First-principles data

## Th<sub>2</sub>O<sub>9</sub>P<sub>2</sub> (space group Cmce), Cl substituting for O (Cl<sub>O</sub>), at (0, 0, 0), Wyckoff 4a
r2SCAN with HSE06 band edges results
unpaired electron count at charge +1: 0.00
unpaired electron count at charge 0: 1
unpaired electron count at charge -1: 0.00